Calculated properties

crystal	symmetry	functional	calculated minimum direct band gap [eV]
tetragonal ZnCdHg2Te4	#82	mTASK	0.880